Simulation summary

crystal  space group  case  method  result
CdSbAt  P21/m  -  r2SCAN+rVV10  ⟨V_Bader⟩(Cd) 26.0 Å^3; ⟨V_Bader⟩(Sb) 37.5 Å^3; ⟨V_Bader⟩(At) 53.4 Å^3
Ag2CdSiS4  Pc  -  r2SCAN meta-GGA  enthalpy of formation -0.58 eV/atom
SrAgSBr  R-3m  -  r2SCAN+rVV10  m_e* in the ab plane 0.37 m_0; m_e*[001] 0.66 m_0
V8Zn  I4/mmm  neutral vanadium vacancy defect (next to 13 V and 1 Zn), 27-atom simulation cell  DFT-LDA  average DOS within approximately ±0.4 eV of the Fermi level 1.287 states/eV per atom